Simulation summary

r2SCAN+U run on MnFeNbO6 in Pna21, element: Li finished: calculated bandgap of the Li-filled structure = 1.42 eV
r2SCAN+D4 run on Lu2SbS3I3 in P21/m finished: formation energy per atom = -1.43 eV/atom
rev-vdW-DF2 run on WI5Br in C2/m finished: average volume per atom = 34.9 Å³/atom
DFT-PBE run on ZrGa3 in I4/mmm, in the unit cell of TiGa3 finished: electronic density of states near the Fermi level (within about 0.2 eV) = 0.267 states/eV per atom, mean Fermi speed = 7.396 10⁵ m/s
r2SCAN with independent particles and HSE06's gap, at long wavelengths run on NaSr4B3N6 in Im-3m, gap: HSE06, wavelength: 589, thickness: 500 finished: independent-particle refractive index in the long-wavelength limit = 1.96, independent-particle birefringence Δn in the long-wavelength limit = 0.000
PET-OMat-S (machine-learned potential) run on zincblende Si0.5Ge0.5, -1.6% equibiaxial strain in (001) finished: average volume per atom = 21.5 Å³/atom
DFT-r2SCAN run on Tl2TaF7 in P-4m2 finished: average volume per atom = 18.1 Å³/atom
r2SCAN+D3(BJ)-ATM run on ordered Hf0.5Zr0.5S2 in P2/m, isolated sheet, layer count 2 finished: cleavage energy Ecl = 0.27 J/m²